Computed values

HSE06 + SOC predicts that electrons as charge carriers in chalcopyrite CdSiAs2 [I-42d] has a S (300 K, doping 1e+18 cm⁻³) of -191 μV K⁻¹, a S (300 K, doping 1e+19 cm⁻³) of -61 μV K⁻¹ and a S (300 K, doping 1e+20 cm⁻³) of -56 μV K⁻¹.
r2SCAN + SOC predicts that holes in chalcopyrite CuInS2 [I-42d] (remark: The undoped crystal's own electrons and holes change the coefficient by 10 μV/K or more up to 10¹⁹ per cm³ at 600 K and up to 10²⁰ at 900 K, and the second set's often at heavier doping and lower temperature too. Those values, of which some even have their sign reversed, hang on the gap, and on giving electrons and holes the same relaxation time. r2SCAN usually makes a gap too narrow. HSE06 gives these bands a gap of 1.19 eV) has a S (300 K, doping 1e+18 cm⁻³) of 600 μV K⁻¹, a S (300 K, doping 1e+19 cm⁻³) of 406 μV K⁻¹, a S (300 K, doping 1e+20 cm⁻³) of 226 μV K⁻¹ and a S (300 K, doping 1e+21 cm⁻³) of 80 μV K⁻¹.
r2SCAN + SOC gives holes in ScPSe2S2 [P-1] a S (300 K, doping 1e+18 cm⁻³) of 649 μV K⁻¹, a S (300 K, doping 1e+19 cm⁻³) of 451 μV K⁻¹, a S (300 K, doping 1e+20 cm⁻³) of 257 μV K⁻¹ and a S (300 K, doping 1e+21 cm⁻³) of 96 μV K⁻¹.
HSE06 + SOC predicts that hole transport in BaMgAsF [P4/nmm] has a S (300 K, doping 1e+18 cm⁻³) of 539 μV K⁻¹, a S (300 K, doping 1e+19 cm⁻³) of 342 μV K⁻¹, a S (300 K, doping 1e+20 cm⁻³) of 168 μV K⁻¹ and a S (300 K, doping 1e+21 cm⁻³) of 54 μV K⁻¹.
HSE06 + SOC predicts that hole transport in CuZn2AlSe4 [I-42m] has a S (300 K, doping 1e+18 cm⁻³) of 484 μV K⁻¹, a S (300 K, doping 1e+19 cm⁻³) of 296 μV K⁻¹, a S (300 K, doping 1e+20 cm⁻³) of 149 μV K⁻¹ and a S (300 K, doping 1e+21 cm⁻³) of 62 μV K⁻¹.
HSE06 + SOC predicts that electrons as charge carriers in CrN2 [P-6m2] has a S (300 K, doping 1e+18 cm⁻³) of -503 μV K⁻¹, a S (300 K, doping 1e+19 cm⁻³) of -308 μV K⁻¹, a S (300 K, doping 1e+20 cm⁻³) of -134 μV K⁻¹ and a S (300 K, doping 1e+21 cm⁻³) of -42 μV K⁻¹.
HSE06 + SOC predicts that electrons as charge carriers in CdZnSe2 [Pmn21] has a S (300 K, doping 1e+18 cm⁻³) of -233 μV K⁻¹, a S (300 K, doping 1e+19 cm⁻³) of -81 μV K⁻¹ and a S (300 K, doping 1e+20 cm⁻³) of -22 μV K⁻¹.
r2SCAN + SOC predicts that hole transport in weberite-type La3NbO7 [Pnma] has a S (300 K, doping 1e+18 cm⁻³) of 650 μV K⁻¹, a S (300 K, doping 1e+19 cm⁻³) of 452 μV K⁻¹, a S (300 K, doping 1e+20 cm⁻³) of 257 μV K⁻¹ and a S (300 K, doping 1e+21 cm⁻³) of 86 μV K⁻¹.
HSE06 + SOC gives electrons as charge carriers in WTe2 [R3m] a S (300 K, doping 1e+18 cm⁻³) of -502 μV K⁻¹, a S (300 K, doping 1e+19 cm⁻³) of -310 μV K⁻¹, a S (300 K, doping 1e+20 cm⁻³) of -158 μV K⁻¹ and a S (300 K, doping 1e+21 cm⁻³) of -51 μV K⁻¹.
HSE06 + SOC gives hole transport in Ag2HgSiSeS3 [Cm] a S (300 K, doping 1e+18 cm⁻³) of 576 μV K⁻¹, a S (300 K, doping 1e+19 cm⁻³) of 378 μV K⁻¹, a S (300 K, doping 1e+20 cm⁻³) of 188 μV K⁻¹ and a S (300 K, doping 1e+21 cm⁻³) of 49 μV K⁻¹.
r2SCAN + SOC predicts that hole transport in erlichmanite (OsS2) (remark: The undoped crystal's own electrons and holes change the coefficient by 10 μV/K or more up to 10²⁰ per cm³ at 300 K, up to 10²¹ at 600 K and up to 10²¹ at 900 K, and the second set's often at heavier doping and lower temperature too. Those values, of which some even have their sign reversed, hang on the gap, and on giving electrons and holes the same relaxation time. r2SCAN usually makes a gap too narrow. HSE06 gives these bands a gap of 0.67 eV) has a S (300 K, doping 1e+18 cm⁻³) of -87 μV K⁻¹, a S (300 K, doping 1e+19 cm⁻³) of 24 μV K⁻¹, a S (300 K, doping 1e+20 cm⁻³) of 264 μV K⁻¹ and a S (300 K, doping 1e+21 cm⁻³) of 133 μV K⁻¹.
HSE06 + SOC predicts that hole transport in KInBr3 [P-3] has a S (300 K, doping 1e+18 cm⁻³) of 614 μV K⁻¹, a S (300 K, doping 1e+19 cm⁻³) of 416 μV K⁻¹, a S (300 K, doping 1e+20 cm⁻³) of 222 μV K⁻¹ and a S (300 K, doping 1e+21 cm⁻³) of 59 μV K⁻¹.
HSE06 + SOC predicts that holes in Ag2ZnSiTe4 [I-42m] has a S (300 K, doping 1e+18 cm⁻³) of 333 μV K⁻¹, a S (300 K, doping 1e+19 cm⁻³) of 169 μV K⁻¹, a S (300 K, doping 1e+20 cm⁻³) of 96 μV K⁻¹ and a S (300 K, doping 1e+21 cm⁻³) of 47 μV K⁻¹.
r2SCAN + SOC predicts that hole transport in AgPt2Se3 [P-3m1] (remark: The undoped crystal's own electrons and holes change the coefficient by 10 μV/K or more up to 10¹⁹ per cm³ at 300 K, up to 10²⁰ at 600 K and up to 10²¹ at 900 K, and the second set's often at heavier doping and lower temperature too. Those values, of which some even have their sign reversed, hang on the gap, and on giving electrons and holes the same relaxation time. r2SCAN usually makes a gap too narrow. HSE06 gives these bands a gap of 0.55 eV) has a S (300 K, doping 1e+18 cm⁻³) of -36 μV K⁻¹, a S (300 K, doping 1e+19 cm⁻³) of 468 μV K⁻¹, a S (300 K, doping 1e+20 cm⁻³) of 299 μV K⁻¹ and a S (300 K, doping 1e+21 cm⁻³) of 118 μV K⁻¹.
HSE06 + SOC gives hole transport in Ba2SrO3 [Fddd] a S (300 K, doping 1e+18 cm⁻³) of 725 μV K⁻¹, a S (300 K, doping 1e+19 cm⁻³) of 526 μV K⁻¹, a S (300 K, doping 1e+20 cm⁻³) of 328 μV K⁻¹ and a S (300 K, doping 1e+21 cm⁻³) of 131 μV K⁻¹.
hybrid DFT (HSE06) gives electrons in Nd4O4Se3 [Amm2] a S (300 K, doping 1e+18 cm⁻³) of -453 μV K⁻¹, a S (300 K, doping 1e+19 cm⁻³) of -262 μV K⁻¹, a S (300 K, doping 1e+20 cm⁻³) of -116 μV K⁻¹ and a S (300 K, doping 1e+21 cm⁻³) of -33 μV K⁻¹.
HSE06 + SOC gives electrons in Ba6ZrS8 [Fm-3m] a S (300 K, doping 1e+18 cm⁻³) of -544 μV K⁻¹, a S (300 K, doping 1e+19 cm⁻³) of -347 μV K⁻¹, a S (300 K, doping 1e+20 cm⁻³) of -164 μV K⁻¹ and a S (300 K, doping 1e+21 cm⁻³) of -44 μV K⁻¹.
r2SCAN + SOC gives hole transport in MgHg2Se2S [Cmc21] (remark: The undoped crystal's own electrons and holes change the coefficient by 10 μV/K or more up to 10¹⁸ per cm³ at 900 K, and the second set's often at heavier doping and lower temperature too. Those values hang on the gap, and on giving electrons and holes the same relaxation time. r2SCAN usually makes a gap too narrow. HSE06 gives these bands a gap of 1.21 eV) a S (300 K, doping 1e+18 cm⁻³) of 494 μV K⁻¹, a S (300 K, doping 1e+19 cm⁻³) of 304 μV K⁻¹, a S (300 K, doping 1e+20 cm⁻³) of 152 μV K⁻¹ and a S (300 K, doping 1e+21 cm⁻³) of 55 μV K⁻¹.
HSE06 + SOC predicts that holes in AuAsSe [Pca21] has a S (300 K, doping 1e+18 cm⁻³) of 549 μV K⁻¹, a S (300 K, doping 1e+19 cm⁻³) of 352 μV K⁻¹, a S (300 K, doping 1e+20 cm⁻³) of 169 μV K⁻¹ and a S (300 K, doping 1e+21 cm⁻³) of 36 μV K⁻¹.
r2SCAN + SOC gives hole transport in Rb2SrP2O7 [C2/c] (remark: The holes are so heavy that they may hop rather than move in bands, which the calculation assumes) a S (300 K, doping 1e+18 cm⁻³) of 709 μV K⁻¹, a S (300 K, doping 1e+19 cm⁻³) of 511 μV K⁻¹, a S (300 K, doping 1e+20 cm⁻³) of 315 μV K⁻¹ and a S (300 K, doping 1e+21 cm⁻³) of 140 μV K⁻¹.
HSE06 + SOC gives electrons in Ca2HfS4 [Cmmm] a S (300 K, doping 1e+18 cm⁻³) of -468 μV K⁻¹, a S (300 K, doping 1e+19 cm⁻³) of -275 μV K⁻¹, a S (300 K, doping 1e+20 cm⁻³) of -122 μV K⁻¹ and a S (300 K, doping 1e+21 cm⁻³) of -48 μV K⁻¹.
HSE06 + SOC gives electrons as charge carriers in dolomite-type MgSn(BO3)2 a S (300 K, doping 1e+18 cm⁻³) of -454 μV K⁻¹, a S (300 K, doping 1e+19 cm⁻³) of -260 μV K⁻¹, a S (300 K, doping 1e+20 cm⁻³) of -98 μV K⁻¹ and a S (300 K, doping 1e+21 cm⁻³) of -29 μV K⁻¹.
HSE06 + SOC gives electrons as charge carriers in rhombohedral B4C a S (300 K, doping 1e+18 cm⁻³) of -659 μV K⁻¹, a S (300 K, doping 1e+19 cm⁻³) of -461 μV K⁻¹, a S (300 K, doping 1e+20 cm⁻³) of -266 μV K⁻¹ and a S (300 K, doping 1e+21 cm⁻³) of -100 μV K⁻¹.
HSE06 + SOC predicts that electrons as charge carriers in Li3Ba2NbN4 [C2/c] has a S (300 K, doping 1e+18 cm⁻³) of -670 μV K⁻¹ and a S (300 K, doping 1e+19 cm⁻³) of -472 μV K⁻¹.